At the r2SCAN+rVV10 level, P42/mnm RuO2(110) on R-3m Sb(0001) shows a work of separation of 0.88 J/m², a shortest distance across of 2.01 Å and a contact potential of 1.21 eV.
At the r2SCAN+rVV10 level, amorphous Hf60Al20Zr20 oxide (remark: a learned potential made the glass) shows a density of 7.82 g/cm³.
According to DFT (r2SCAN), RbAsBrF3 [P-1] has a volume of 22.0 Å³ per atom.
At the DFT (r2SCAN) level, ZnRh2Ga [Fm-3m] shows a volume of 13.3 Å³ per atom.
According to r2SCAN+rVV10 with HSE06 band edges, a Se-on-Cd antisite (SeCd) in ordered CdTe0.875Se0.125 [F-43m] (site 16e at 0.13 0.13 0.13) (remark: further charges may be stable) has a zero phonon line (electron capture at charge +1) of 1.10 eV, a relaxation energy (electron capture at charge +1) of 0.46 eV, a mean phonon energy (electron capture at charge +1) of 16 meV, a lower bound on the Huang Rhys factor (electron capture at charge +1) of 29.2, a classical barrier to nonradiative capture (electron capture at charge +1) of 0.22 eV and an emission peak if radiative (electron capture at charge +1) of 0.63 eV.
At the DFT (r2SCAN) level, BaTiNb2O8 [C2/m] shows a nearest neighbours (Nb–O) of 1.79 Å, a nearest neighbours (Ti–O) of 1.91 Å and a nearest neighbours (Ba–O) of 2.75 Å.
According to r2SCAN+rVV10, BaTb2Te4 [Pnma] has a bulk over shear modulus of 1.96, a longitudinal sound speed of 3.39 km/s, a transverse sound speed of 1.87 km/s, a mean sound speed of 2.08 km/s, a Debye temperature of 189 K and a minimum lattice thermal conductivity of 0.37 W/(m K).
According to r2SCAN+rVV10, Ni(001) on YAlO3(100) (orthorhombic perovskite structure) has a spacing of 1.64 Å.
According to r2SCAN+U shifted to the HSE06 gap, Y2V2O7 [P-1] has a refractive index at 589 nm (at 32° from a) of 1.90, a refractive index at 589 nm (at 52° from c) of 2.10 and a refractive index at 589 nm (at 35° from b) of 2.22.
At the r2SCAN+rVV10 level, Ba2ScCl7 [P21] shows an electron density of states mass of 4.8 m_e, an effective density of conduction states at 300 K of 2.6e+20 per cm³, a distance to the next conduction band of 0.00 eV, a hole mass of 6.8 m_e, a hole density of states mass of 4.5 m_e and an effective density of valence states at 300 K of 2.4e+20 per cm³.
At the PET-OMAD-S (machine-learned potential) level, Rh2Al2Sn [P-3m1] shows a volume of 16.6 Å³ per atom.
At the r2SCAN+rVV10 level, RbGdZnS3 [Cmcm] shows an electron density of states mass of 1.6 m_e, an effective density of conduction states at 300 K of 5.2e+19 per cm³, a distance to the next conduction band of its spin of 0.02 eV, a hole mass of 1.0 m_e, a hole density of states mass of 1.8 m_e and an effective density of valence states at 300 K of 6.2e+19 per cm³.
According to r2SCAN with HSE06 band edges, N on O's site in CaY2O4 [Cmcm] (site 4a at 0 0 0, in the growth that favours it most) has a formation energy with Fermi level at valence band top (charge 0) of 1.80 eV and a formation energy with Fermi level at valence band top (charge -1) of 3.86 eV.
According to DFT (r2SCAN), BaU2O7 (barium diuranate) [I41/amd] has an electrons per atom (filled shells, Ba 5p) of 5.9, a band centre from the valence band top (filled shells, Ba 5p) of -10.49 eV, an electrons per atom (filled shells, U 6d) of 1.7, a band centre from the valence band top (filled shells, U 6d) of -3.30 eV, an electrons per atom (filled shells, U 5f) of 2.6 and a band centre from the valence band top (filled shells, U 5f) of -1.71 eV.
At the DFT (r2SCAN) level, Cs3SiF7 [P4/mbm] shows a hole mass (in the ab plane) of 1.9 m_e.
According to DFT (r2SCAN), Fe3Ni12Pt [P4/mmm] has a nearest neighbours (Fe–Ni) of 2.46 Å, a nearest neighbours (Ni–Ni) of 2.47 Å and a nearest neighbours (Ni–Pt) of 2.51 Å.